Computed values

PtIrSi (F4̄3m, no. 216) / DFT (LDA) / formation energy per atom: -0.7 eV per atom